First-principles data

VNiP in P-62m, double counting: fixed, kelvin: 600 / PBEsol+DMFT at 600 K with a fixed double counting, paramagnetic / DMFT bandgap E_g in the PM phase 0.0 eV / mass enhancement m*/m from DFT+DMFT 1.5 / Sommerfeld parameter γ per f.u. in dynamical mean-field theory (DMFT) 10.7 mJ/(mol K²) / largest persistent on-site moment along one axis in the paramagnetic DMFT solution 0.6 μ_B / max. local √⟨m_z²⟩ (DMFT) 1.98 μ_B
CoFe3 in P4/mmm, double counting: fixed, kelvin: 600 / PBEsol+DMFT at 600 K with a fixed double counting, paramagnetic / DMFT bandgap E_g in the PM phase 0.0 eV / largest persistent on-site moment along one axis in the paramagnetic DMFT solution 2.1 μ_B / max. local √⟨m_z²⟩ (DMFT) 2.52 μ_B
Ni4ScAs2 in P42/mnm, double counting: fixed, kelvin: 600 / PBEsol+DMFT at 600 K with a fixed double counting, paramagnetic / DMFT bandgap E_g in the PM phase 0.0 eV / mass enhancement m*/m from DFT+DMFT 1.4 / Sommerfeld parameter γ per f.u. in dynamical mean-field theory (DMFT) 12.3 mJ/(mol K²) / largest persistent on-site moment along one axis in the paramagnetic DMFT solution 0.1 μ_B / max. local √⟨m_z²⟩ (DMFT) 0.99 μ_B
thiospinel Cr4FeCuS8, double counting: fixed, kelvin: 600 / PBEsol+DMFT at 600 K with a fixed double counting, paramagnetic / DMFT bandgap E_g in the PM phase 0.0 eV / largest persistent on-site moment along one axis in the paramagnetic DMFT solution 3.2 μ_B / max. local √⟨m_z²⟩ (DMFT) 3.29 μ_B